DFT results

Within HSE06, Te on As's site next to interstitial H in zinc-blende AlAs in F-43m (remark: Te_As–H_i(+2) is lower with its parts further apart) is found to have a (0/+2) CTL above the VBM of 0.40 eV and a (0/+2) CTL below the CBM of 1.69 eV. Within r²SCAN, Nb4Ni5Sn5 in I-4 is found to have a Pugh ratio (K/G) of 1.93, a P-wave velocity V_P of 5.39 km s⁻¹, a speed of sound (transverse waves) of 2.98 km s⁻¹, a mean sound velocity v_m of 3.32 km s⁻¹, a Θ_D of 373 K and a κ_ph,min of 0.90 W m⁻¹ K⁻¹. HfRb2SeS2 in #63 was studied in r²SCAN+rVV10, where its E above hull equals 0.0 meV/atom, its cohesive energy per atom equals 4.57 eV per atom, its theoretical density equals 4.42 g/cc and its heat of formation with spin-orbit effects included equals -1.702 eV per atom. Within r²SCAN+rVV10, Ta2SeS3 in #187 is found to have a B_0 of 53 GPa. Within r²SCAN, Zn4MgBa2Si3 in #115 is found to have an absorptive part ε_2 of the interband dielectric function averaged from 800 to 2500 nm of 18. Within r²SCAN, Ga3PdZr2 in #8 (remark: metallic, and in good metals electrons carry most of the heat) is found to have a Pugh ratio (K/G) of 2.06, a P-wave velocity V_P of 5.24 km s⁻¹, a speed of sound (transverse waves) of 2.84 km s⁻¹, a mean sound velocity v_m of 3.17 km s⁻¹, a Θ_D of 364 K and a κ_ph,min of 0.90 W m⁻¹ K⁻¹. Within r²SCAN+U, Cu2CoF6 in Cc is found to have a CBM effective mass of 6.00 m_0. Within WC, Cl_Br (site 2 of 2) in CaHBr2 in #2 (1-in-16 replacement) (remark: doubtful: it includes the strain energy of another functional's geometry) is found to have an energy of substitution of -0.38 eV. Within r²SCAN+rVV10 and r²SCAN, ZnGeSe2 in #156 is found to have an electron Fröhlich coupling constant of 0.744, a polaron binding energy for electrons of 16 meV, an electron effective mass including polaronic renormalisation of 0.33 m_0, a Frohlich coupling strength for holes of 1.12, a hole polaron stabilization energy of 25 meV and a polaron-renormalised hole mass of 0.76 m_0. Within r²SCAN+U+rVV10, MnBaGe2Cl8 in #2 is found to have a mean atomic volume of 27.0 Å3/atom. Within LDA, of the electrons alone, at long wavelengths, MgB2O4 in C2/c is found to have an optical refractive index of 1.735 and a refractive index anisotropy (Δn) of 0.040. In experiments on MgB2O4 (phase not stated), the refractive index is 1.605 (at 589 nm, least principal value). N_O in cuprite dicopper oxide was studied in HSE06, where its (0/+1) CTL above the VBM equals 0.04 eV, its (0/+1) CTL below the CBM equals 1.99 eV, its (-1/0) CTL above the VBM equals 0.62 eV and its (-1/0) CTL below the CBM equals 1.41 eV. Sr6CdHfB6O18 in #148 was studied in r²SCAN + spin-orbit coupling, where its spin-orbit-induced spin splitting in the valence band equals 0.00 meV, its k-linear spin-splitting coefficient of the valence band equals 0.00 eV Å, its conduction band spin-splitting energy equals 0.00 meV and its conduction-band spin-splitting constant α equals 0.00 eV Å. Within r²SCAN+U shifted to the HSE06 gap, VYO3 in #74 is found to have a calculated E_onset − E_g of 0.13 eV, a threshold energy for direct absorption of 10 per micrometer of 2.83 eV, a direct optical absorption coefficient α at λ = 589 nm of 0.00 per μm and an ideal solar cell efficiency for a 0.5 μm thick absorber with direct absorption only of 7.3 %. Ca4MgCu in F-43m was studied in r²SCAN, where its modulus of rigidity (G) equals 11.6 GPa, its Young's modulus of elasticity equals 30.3 GPa, its Poisson's ratio σ equals 0.31, its theoretical density equals 2.13 g/cc, its bulk modulus of elasticity equals 26.4 GPa and its universal anisotropy factor A_U equals 0.00. NaCs3Sb2 in #15 was studied in r²SCAN+rVV10, where its E above hull equals 38 meV/atom, its cohesive energy per atom equals 2.08 eV per atom, its theoretical density equals 4.34 g/cc and its heat of formation with spin-orbit effects included equals -0.570 eV per atom. Mo_Zr in t-zirconium oxide was studied in DD-RSH-CAM, where its (+1/+2) CTL above the VBM equals 3.14 eV, its (+1/+2) CTL below the CBM equals 3.52 eV, its (0/+1) CTL above the VBM equals 3.38 eV, its (0/+1) CTL below the CBM equals 3.27 eV, its (-1/0) CTL above the VBM equals 5.38 eV and its (-1/0) CTL below the CBM equals 1.28 eV. Within HISS, Si2CSn in #42 ((010)-plane biaxial strain: +3%) is found to have a mean atomic volume of 19.0 Å3/atom. Neutral Vac_V (next to 1 Co and 7 Mn) in CoMn3V2Si2 in #160 (32-atom supercell, referenced to the pure elements) was studied in PET-OMat-S (machine-learned potential), where its formation energy equals 2.90 eV. Within r²SCAN+rVV10 shifted to the HSE06 gap, SrBa5Te6 in #12 is found to have a calculated E_onset − E_g of 0.42 eV, a threshold energy for direct absorption of 10 per micrometer of 2.93 eV, a direct optical absorption coefficient α at λ = 589 nm of 0.00 per μm and an ideal solar cell efficiency for a 0.5 μm thick absorber with direct absorption only of 6.7 %. ScNiBaS3 in #2 was studied in r²SCAN, where its electron occupation of the 5p subshell per barium atom equals 6.0, its DOS-weighted average of E − E_VBM over occupied Ba 5p states equals -13.37 eV, its electron occupation of the 3d subshell per nickel atom equals 8.7, its DOS-weighted average of E − E_VBM over occupied Ni 3d states equals -1.93 eV, its electron occupation of the 3d subshell per scandium atom equals 1.7 and its electron occupation of the 3p subshell per sulfur atom equals 5.0. sodium bismuth disulfide (NaBiS2) in #8 was studied in PET-OMAD-S (machine-learned potential), where its Voigt–Reuss–Hill shear modulus equals 19.01 GPa, its E_Hill equals 48.31 GPa, its maximum zone-centre vibrational frequency of the computational cell equals 275.4 1/cm, its energy per atom referenced to the R3m-ordered phase with 40% unlike pairs equals 72.16 meV/atom, its VRH Poisson's ratio equals 0.271 and its v_L (polycrystal) equals 3.404 km s⁻¹. Within r²SCAN, Al2ZnSe2S2 in #5 (remark: signs depend on the cell's orientation) is found to have a nonlinear optical coefficient d23 of -10.7 pm/V, a nonlinear optical coefficient d16 of 9.40 pm/V, a nonlinear optical coefficient d22 of 1.82 pm/V and a nonlinear optical coefficient d14 of 0.87 pm/V. Within r²SCAN, CsSiP2O7F in #4 (T = 600 K) is found to have a Λ_median of heat-carrying phonons of 1.5 nm, a v_median of heat-carrying phonons of 2.0 km s⁻¹ and a thermal-conductivity-weighted median phonon lifetime of 0.69 ps.